{"formula": "VFe4S4", "sg": "I4/m, tetragonal", "xc": "r²SCAN", "remark": "another spin order may be lower", "total magnetic moment [μB/formula unit]": 9.71}
{"formula": "Cu2ZnSiS4", "sg": "Pmn21", "xc": "r²SCAN+rVV10", "total spin moment [μB per formula unit]": 0.00}
{"formula": "TlInSe2", "sg": "R-3m, rhombohedral", "xc": "r²SCAN", "total magnetic moment per formula unit [μB]": 0.00}
{"formula": "TaCrIr2", "sg": "P4/mmm, tetragonal", "xc": "r²SCAN", "magnetic moment per formula unit [μB]": 0.00}